Computed values

TiMoS2Se2 (space group No. 156) by HSE06+D3(BJ) → unit-cell volume (6 atoms) 110.7 Å³
Ba3H2S2Br4 (space group No. 160) by r2SCAN+rVV10 → unit-cell volume (hexagonal axes, 33 atoms) 1020 Å³
Sr6In2N (space group No. 2) by DFT-r2SCAN → unit-cell volume (9 atoms) 312.5 Å³, volume per atom 34.72 Å³
ScGe2TaO6 (space group No. 225) by DFT-PBEsol → unit-cell volume 506.7 Å³, number of formula units Z 4
Bi2I4O13 (space group P212121) by r2SCAN0 → unit-cell volume 1191 Å³, number of formula units Z 4
YPa3Pt4 (space group No. 2) by DFT-r2SCAN → unit-cell volume 354.4 Å³, number of formula units Z 2
LiMn6Ge4Si2 (space group No. 191) by DFT-r2SCAN → unit-cell volume 179.8 Å³, number of atoms in the cell 13
LaTa2O6 (space group Pmma) by DFT-r2SCAN → unit-cell volume 249.7 Å³, number of formula units Z 2
zircon-type hafnium(IV) silicate by DFT (LDA) → unit-cell volume (24 atoms) 250.0 Å³
Al3GaS4F4 (space group No. 156) by HSE06+D3 → unit-cell volume (12 atoms) 235.6 Å³
rock-salt lithium fluoride by r2SCAN+rVV10 → unit-cell volume (Z = 4) 62.66 Å³
VSe (space group P-6m2) by DFT-HSE06 → unit-cell volume 29.67 Å³, number of formula units Z 1
V2O3(SeO4)2 (space group C2/c) by DFT-r2SCAN → unit-cell volume 782.4 Å³, number of formula units Z 4
KSrHfNbO6 (space group F-43m) by MACE-MPA-0+D3(BJ) (machine-learned potential) → unit-cell volume (Z = 4) 542.4 Å³, volume per atom 13.56 Å³
Am2O2Br (space group C2/m) by DFT-r2SCAN → unit-cell volume 420.0 Å³, number of formula units Z 4
ZnTe (space group P3m1) by DFT-PBEsol → unit-cell volume 558.2 Å³, number of atoms in the cell 20
Mg2Ti2CO3 (space group No. 166) by DFT-r2SCAN → unit-cell volume (hexagonal axes) 232.1 Å³, number of formula units Z 3
NdNi4Ag (space group F-43m) by PET-OMat-S (machine-learned potential) → unit-cell volume (24 atoms) 353.4 Å³
MgGeAs2 (space group I-42d) by DFT-HSE06 → unit-cell volume (16 atoms) 393.8 Å³
elemental selenium (Se) (space group No. 15) by rev-vdW-DF2 → unit-cell volume (64 atoms) 1824 Å³
Cs2KInCl4 (space group No. 10) by PET-OMAD-S (machine-learned potential) → unit-cell volume (Z = 1) 283.0 Å³, volume per atom 35.38 Å³
Ti3OsIr (space group No. 99) by DFT-PBEsol → unit-cell volume 146.8 Å³, number of formula units Z 2, volume per atom 14.68 Å³
BaPbHf2O6 (space group No. 123) by PET-OMAD-S (machine-learned potential) → unit-cell volume 141.0 Å³, number of atoms in the cell 10
FeCo4Ga5 (space group No. 123) by PET-OMat-S (machine-learned potential) → unit-cell volume (Z = 1) 119.9 Å³